Simulation summary

Formula	Space group	Functional	Remark	Net moment per formula unit [μB]
FeNbS4 (iron niobium sulfide)	P-6m2, #187	rev-vdW-DF2	another spin order may be lower	1.34
CaSc2Se3 (calcium scandium selenide)	P-3m1, #164	r²SCAN	-	0.00
TcCd8Hg3Te8Se4	Cm, #8	r2SCAN+rVV10	the magnetic order is undecided	0.00
SrCS3	R3c, #161	r2SCAN+rVV10	-	0.00
FeNi5Si (iron nickel silicide)	P4/mmm, #123	r²SCAN	the magnetic order is undecided	4.90
TaW2Co2NiB3	Amm2	r²SCAN	-	0.00
Rh3Se8 (rhodium selenide)	R-3, #148	r²SCAN	-	0.00
Li5Fe4CoAs5 (lithium iron cobalt arsenide)	P4/n, #85	r²SCAN	-	0.00
YCu2ScS4	P2/m	r²SCAN	-	0.00
ZrFe2Si2	I4/mmm	r²SCAN	-	0.00
MnHoPS	P4/nmm, #129	r2SCAN+rVV10	4f moments left out	0.00
SrCaC2O6	Pmc21, #26	r²SCAN	-	0.00